| compound | space group | system | method | remark | net moment [μB per atom] |
|---|---|---|---|---|---|
| intermetallic YFeBe | Pnma | - | r²SCAN | - | 0.00 |
| intermetallic V₇Mo | R3̄m | - | r²SCAN | - | 0.00 |
| manganese disilicide (MnSi₂) | P4/mmm | - | MS2 | - | 0.26 |
| MoGeSi | P3₂12 | - | r²SCAN | - | 0.00 |
| intermetallic MgHfCoRh | P4mm | - | r²SCAN | - | 0.00 |
| Mn₄CuC₂As | P6̄m2 | - | r2SCAN+rVV10 | - | 1.24 |
| intermetallic Fe₃Co₄Sn₂ | P3̄m1 | using the Fe₃Co₄Ge₂ cell parameters | PBEsol | - | 1.35 |
| Sb8Te3 | R-3m | - | r²SCAN | - | 0.00 |
| nickel copper phosphide (NiCu₄P₂) | P6₃cm | - | r2SCAN+rVV10 | - | 0.00 |
| Mn2Ni5Ge | P4/mmm | - | r²SCAN | - | 1.23 |
| Nd6ErTe8 | Fm-3m | - | r2SCAN+rVV10 | 4f moments left out | 0.00 |
| magnesium cyanamide (MgCN₂) | R3̄m | - | HSE06 | - | 0.00 |